{"compound": "BiCl3", "space_group": "P63/mmc", "method": "the Bethe-Salpeter equation (on r2SCAN's bands)", "S_1 exciton binding energy (BSE) [eV]": 0.982, "ΔE_ST [meV]": 717.2}
{"compound": "K₂HfSe₃", "space_group": "R-3, no. 148", "system": "gap: G0W0", "method": "the Bethe-Salpeter equation (on r2SCAN's bands)", "S_1 exciton binding energy (BSE) [eV]": 0.440, "E(first bright exciton) − E(S_1) [meV]": 0.000, "energy of the first non-dark singlet exciton relative to the lowest singlet [meV]": 0.000, "total oscillator strength f_tot of the first bright exciton [per nm³]": 2.26, "first bright exciton's oscillator strength in its most strongly absorbed polarisation [per nm³]": 3.4}
{"compound": "KCu2NbS4", "space_group": "Ama2", "method": "the Bethe-Salpeter equation (on r2SCAN's bands)", "S_1 exciton binding energy (BSE) [eV]": 0.510, "energy of the first non-dark singlet exciton relative to the lowest singlet [meV]": 140, "ΔE_ST [meV]": 64.0}
{"compound": "KSbO2", "space_group": "Pbcm", "method": "the Bethe-Salpeter equation (on r2SCAN's bands)", "S_1 exciton binding energy (BSE) [eV]": 1.004, "energy of the first bright exciton relative to the lowest singlet exciton [meV]": 0.000, "energy of the first non-dark singlet exciton relative to the lowest singlet [meV]": 0.000, "total oscillator strength f_tot of the first bright exciton [per nm³]": 1.66, "first bright exciton's oscillator strength in its most strongly absorbed polarisation [per nm³]": 5.0, "ΔE_ST [meV]": 345.7}